| formula | symmetry | system | theory | remark | result |
|---|---|---|---|---|---|
| BaCuFeO5Y | #99 | - | r2SCAN+U | - | in-plane (ab) hole effective mass 0.39 m0 |
| Chevrel-phase Mo6Se8Sn | - | - | r2SCAN | - | ρλ along the worst axis 67.7 ×10⁻¹⁶ Ω m² |
| CuIn4SbS8 | R3m | - | r2SCAN + SOC | The undoped crystal's own electrons and holes change the coefficient by 10 μV/K or more up to 10²⁰ per cm³ at 300 K, up to 10²⁰ at 600 K and up to 10²¹ at 900 K, and the second set's often at heavier doping and lower temperature too. Those values, of which some even have their sign reversed, hang on the gap, and on giving electrons and holes the same relaxation time. r2SCAN usually makes a gap too narrow. HSE06 gives these bands a gap of 0.36 eV | intrinsic σ/τ along the a axis at 300 K 1.3 ×10¹⁸ per Ω m s; intrinsic σ/τ along the a axis at 600 K 3.8 ×10¹⁸ per Ω m s; intrinsic σ/τ along the a axis at 900 K 6.6 ×10¹⁸ per Ω m s; intrinsic c-axis conductivity per unit relaxation time (σ_c/τ) at T = 300 K 1.4 ×10¹⁸ per Ω m s; intrinsic c-axis conductivity per unit relaxation time (σ_c/τ) at T = 600 K 4.4 ×10¹⁸ per Ω m s; intrinsic c-axis conductivity per unit relaxation time (σ_c/τ) at T = 900 K 7.8 ×10¹⁸ per Ω m s |
| intermetallic NiPd3 | #63 | - | r2SCAN | - | average volume of nickel atoms by Bader partitioning 11.2 Å³ |
| BIn3N4 | #215 | - | HISS | - | bulk modulus K 199 GPa |
| rubidium osmium fluoride RbOsF6 | #166 | - | r2SCAN | - | Os–F nearest-neighbor distance 1.89 Å; Rb–F nearest-neighbor distance 2.95 Å |
| indium gallium phosphide In3GaP4 | #215 | vanadium at the Ga position | r2SCAN with HSE06 band edges | - | no. of unpaired e⁻ (charge +1) 1; no. of unpaired e⁻ (charge 0) 2; no. of unpaired e⁻ (charge -1) 3 |
| K2[B(OH)3](C2O4) | #62 | - | r2SCAN + SOC | - | E_g (r2SCAN+SOC) 3.98 eV |
| lithium thallium aluminum selenide Li2TlAlSe4 | #82 | - | r2SCAN+rVV10 | - | elastic stiffness constant C16 -0.9 GPa |
| C17H16N2 | #2 | - | r2SCAN+rVV10 | - | per-atom electron population of the occupied C(2p) states 2.8; barycentre of the filled part of the C 2p band referenced to the valence band edge E_v -4.87 eV; per-atom electron population of the occupied H(1s) states 0.7; barycentre of the filled part of the H 1s band referenced to the valence band edge E_v -5.50 eV; per-atom electron population of the occupied N(2p) states 3.4; barycentre of the filled part of the N 2p band referenced to the valence band edge E_v -3.52 eV |
| AlB2-type VB2 | P6/mmm | +3% uniaxial strain along [0001], other dimensions held | N12 | - | lowest zone-center optical phonon frequency (negative if imaginary) 473.9 cm^-1 |
| strontium iridium boride SrIr2B2 | #70 | neutral vacant Ir site, 30-atom supercell, referenced to the pure elements | GAM | doubtful: it includes the strain energy of another functional's geometry | E_f 3.2 eV |